Calculated properties

CuMg2GaSe4 (I-42m), Cu vacancy, in the growth that favours it most | r²SCAN with HSE06 band edges | defect formation energy ΔH_D,q (q = 0, E_F = E_V): 1.00 eV | defect formation energy ΔH_D,q (q = -1, E_F = E_V): 1.15 eV
orthorhombic Ba3Pb2(BO3)3Cl (C222_1) | r²SCAN shifted to the HSE06 gap + spin-orbit coupling | static refractive index n(0): 1.91 | clamped-ion dielectric permittivity ε(∞): 3.66 | index of refraction n for 589 nm light: 1.96 | Δn(λ → ∞): 0.014 | birefringence value (Δn) at λ = 589 nm: 0.014 | ν_d: 26
Pnma Ba3GeO(010) on I41/a AgTcO4(001) | r²SCAN+rVV10 | work of separation: 3.35 J m-2 | d_min (film–substrate): 1.85 Å | interface dipole potential: -3.03 eV
KHS (Pmm2) | LDA | calculated band gap E_g: 2.51 eV